Calculated properties

the La-Rh-Al compound LaRhAl<sub>4</sub> (No. 51) was studied in r2SCAN, where its La 5d orbital occupancy per atom equals 2.3, its mean energy of the filled lanthanum 5d states measured from the Fermi level equals -2.73 eV, its La 4f orbital occupancy per atom equals 0.2, its mean energy of the filled lanthanum 4f states measured from the Fermi level equals -1.83 eV, its Rh 4d orbital occupancy per atom equals 8.5 and its mean energy of the filled rhodium 4d states measured from the Fermi level equals -3.78 eV.
Within r2SCAN, the La-Cu-Zn compound La<sub>3</sub>Cu<sub>8</sub>Zn (No. 156) is found to have a Zn 3d orbital occupancy per atom of 10 and a mean energy of the filled zinc 3d states measured from the Fermi level of -7.36 eV.